Ti5Os8Ge3 (space group Pm-3m, #221); r2SCAN; formation enthalpy: -0.53 eV/atom
GdCo12B6 (space group R-3m, #166); r2SCAN; formation enthalpy: -0.24 eV/atom
RbFe2AuBr8 (space group P-1, #2); r2SCAN+U+rVV10; formation enthalpy: -0.76 eV/atom
KLiZnO2 (space group P3m1, #156); r2SCAN; formation enthalpy: -1.70 eV/atom
HfTaWMo (space group Cmm2, #35); SG4; formation enthalpy: 0.04 eV/atom
AgGaTe2 (space group I-42d); LDA; formation enthalpy: -0.14 eV/atom; vs observed: formation enthalpy = -140.2 kJ/mol
La2TcO5 (space group I4/m); r2SCAN; formation enthalpy: -3.01 eV/atom
MgInGa4O8 (space group F-43m, #216); MS-PBEl; formation enthalpy: -1.77 eV/atom
Ti2TaMo (space group F-43m, #216); r2SCAN; formation enthalpy: -0.04 eV/atom
platinum tribromide (space group R-3, #148); r2SCAN+rVV10; formation enthalpy: -0.32 eV/atom; vs observed: formation enthalpy = -30.5 kcal/mol (298 K)
Sc4Ru2CdZn (space group P4/mmm, #123); r2SCAN+rVV10; formation enthalpy: -0.52 eV/atom
HfRhIrZn (space group F-43m, #216); r2SCAN; formation enthalpy: -0.86 eV/atom
LiV2N3 (space group Cmcm, #63); r2SCAN; formation enthalpy: -1.13 eV/atom
Y5Fe2Zn (space group I4/mcm, #140); r2SCAN; formation enthalpy: -0.02 eV/atom
Y2Ni4CuP3 (space group P-4m2, #115); r2SCAN; formation enthalpy: -0.95 eV/atom
NiTa2O6 (space group P42/mnm); r2SCAN0; formation enthalpy: -2.90 eV/atom